Calculated properties

## (001) antipolar orthorhombic zirconium oxide surface, top layer O, then O and Zr
r²SCAN results
shift of the outer O atoms toward the vacuum, relative to the slab midplane: -0.19 Å

## LaAuGe₃ in No. 63
r²SCAN results
lanthanum electric field gradient (V_zz): -2.43 ×10²¹ V/m²
η of the EFG at La: 0.22
magnitude of the La quadrupole coupling constant: 12.1 MHz
highest pure quadrupole resonance frequency of lanthanum: 2.58 MHz

## TlRhUSe₃ in No. 63
r2SCAN+rVV10 results
magnitude of the spin contribution to the rhodium magnetic moment in the presence of SOC: 0.20 Bohr magnetons
magnitude of the spin contribution to the uranium magnetic moment in the presence of SOC: 1.42 Bohr magnetons

## MnFeGe in No. 59
r²SCAN results
bulk modulus K: 115 GPa

## CuInO(PO₄) in No. 62
r²SCAN results
number of 3d electrons per copper atom in filled states: 9.2
centre of gravity of the occupied Cu 3d states with respect to the top of the valence band: -1.89 eV
number of 5s electrons per indium atom in filled states: 0.5
centre of gravity of the occupied In 5s states with respect to the top of the valence band: -6.37 eV
number of 5p electrons per indium atom in filled states: 0.7
centre of gravity of the occupied In 5p states with respect to the top of the valence band: -4.96 eV

## In₂Ga₂As₃Sb in No. 156, +1% (0001) biaxial strain, out-of-plane dimension fixed
PET-OMat-S (machine-learned potential) results
minimum optical phonon frequency ω_min at the Γ point (imaginary modes negative): 31.64 cm^-1

## Cu2Mn3Se4 in P-43m, (211) surface
r²SCAN results
specific surface energy: 0.47 J m-2

## BaCu₂O₂ in No. 141, shear strain of +6.75% between the [001] and [100] directions
DSH+SOC results
computed minimum direct band gap: 3.353 eV

## Zr₅C₄N in No. 71
r²SCAN results
ħω_p (intraband, unscreened): 4.26 eV
lowest bare plasma energy over all polarisations: 3.71 eV
lowest-energy plasmon: 16.00 eV
solar absorptance α_s (opaque): 57 %
T_lum (film thickness 10 nm): 37 %
spectral extent of optical hyperbolicity: 0.00 eV

## zinc-blende GaN in F-43m, Mn substituting for Ga, 1 in 16
HLE16 results
computed maximum bandgap in the neighbourhood of the Fermi energy: 1.811 eV
computed gap between the highest occupied and lowest unoccupied levels: 0.000 eV
experimental value: undoped GaN (sphalerite, F-43m): band gap = 3.27 eV

## Tl2MnCl2Br4 in I4/mmm, (101) surface, 11.4 Å film
r2SCAN+rVV10 results
E_vac − E_VBM: 6.83 eV

## KBa₂Ta₃O₁₀ in No. 123
r²SCAN results
effective mass of electrons: 0.45 mₑ

## ZrFe2Si2 in I4/mmm
r²SCAN results
magnetization M: 0.00 μB per atom

## Pd₈SbSe₂ in No. 12
r²SCAN results
resistivity–mean free path product along the worst axis: 25.7 ×10⁻¹⁶ Ω m²

## Fm-3m HfN(100) on P63/mmc MoTe2(0001)
r2SCAN+rVV10 results
remark: this method failed a lab check: work of separation
work of separation: 1.26 J m-2

## SrAu₃Ge in No. 129
r²SCAN results
Fermi-level density of states: 0.43 per eV per atom

## Sc₂FeAl₈ in No. 123
r2SCAN+SOC results
magnetocrystalline anisotropy constant: -0.054 MJ/m³
magnetocrystalline anisotropy energy: -0.061 meV per magnetic atom

## tetragonal PdO in P42/mmc
r²SCAN results
modulus of rigidity: 36.2 GPa
Young's modulus of elasticity: 102 GPa
Poisson's ratio (μ): 0.41
mass density: 8.13 g/cm³
bulk modulus (K): 172 GPa
A^U: 2.2
experimental value: density = 8.3 g/cm³ (tetragonal, 298 K)

## TiNbPt₂ in No. 123
r²SCAN results
density of states at the Fermi energy including spin-orbit interaction: 0.78 per eV per atom
spin-orbit-corrected cohesive energy E_coh: 6.12 eV atom⁻¹

## LaPd5Al2 in I4/mmm
PBEsol results
D(E) averaged from about 0.2 eV below to about 0.2 eV above E_F: 0.298 states/eV per atom
Hill shear modulus: 51.37 GPa
Hill-averaged Young's modulus: 137.3 GPa
C11: 208.7 GPa
C12: 101.3 GPa
C13: 112.5 GPa

## CsNiS₂ in No. 166
PBEsol results
ΔH_f: -0.52 eV atom⁻¹

## amorphous Ge28Se37S35
r2SCAN+rVV10 results
remark: a learned potential made the glass
ρ: 3.385 g/cm³
Young's modulus of elasticity: 13.604 GPa
mean number of nearest neighbours: 2.557
bond length averaged over all bonds: 2.297 Å
per-atom formation energy: -0.201 eV atom⁻¹

## ZnO (zinc monoxide), Cl_O-Sn_Zn associate
r²SCAN results
E(d = 3.23 Å) − E(nearest pair) for q = +3 (lowest found): -0.39 eV
E(d = 3.79 Å) − E(nearest pair) for q = +3 (lowest found): -0.50 eV
E(d = 4.57 Å) − E(nearest pair) for q = +3 (lowest found): -0.55 eV

## LiAuI₄ in No. 14
r2SCAN+rVV10 results
root-mean-square displacement of Li along one axis at 0 K: 0.116 Å
root-mean-square displacement of Au along one axis at 0 K: 0.038 Å
root-mean-square displacement of I along one axis at 0 K: 0.047 Å

## LiCa₂TcN₄ in No. 31
r²SCAN results
band-gap shift per unit pressure: 9.0 meV/GPa
computed band-gap deformation potential dE_g/d ln V: -0.57 eV
computed slope of the minimum direct gap vs. ln(V/V_0): -0.64 eV
bulk modulus (K): 63.7 GPa

## (011̄8) CuPt-ordered InGaP₂ surface, top layer P, then InGaP, from the bulk band edges
HSE06 results
E_vac − E_VBM: 5.60 eV

## Li2NaTa3O9 in P-3m1
r2SCAN+D3(BJ)-ATM results
ΔH_f: -2.84 eV atom⁻¹

## Ni₂Zn₃Si in No. 227
r2SCAN+DMFT at 600 K with a fixed double counting results
magnetic-ion contribution to the states at the poorer edge of the DMFT gap (0 if there is no gap or a wide band sets it): 0.00 %

## LaRuZn4 in Pmma
r²SCAN results
orbital-resolved DOS at E_F for La 5d (eV⁻¹ per La atom): 0.67
orbital-resolved DOS at E_F for La 4f (eV⁻¹ per La atom): 0.12
orbital-resolved DOS at E_F for Ru 4d (eV⁻¹ per Ru atom): 0.63
orbital-resolved DOS at E_F for Zn 3d (eV⁻¹ per Zn atom): 0.009

## MnPd₆Sb₂ in No. 12
r²SCAN results
largest spin magnetic moment in an atom-centered sphere: 4.16 Bohr magnetons

## InGaO3 in R-3, temperature: 300, bands: hse06, carriers: electrons, doping: 19
phonons at Γ and the response to a field (r2SCAN) results
static permittivity entered in the AMSET transport calculation: 13.4
effective phonon energy for polar optical scattering: 71 meV

## CoIn₂ in No. 140
PBEsol results
cell parameter a: 6.222 Å
c: 5.663 Å
mass density: 8.744 g/cm³
mean nearest-neighbour (NN) spacing: 2.648 Å
mean interatomic distance between cobalt and its 10 nearest neighbouring atoms: 2.685 Å
experimental value: CoIn2 (CuMg2 type, Fddd): density = 8.68 g/cm³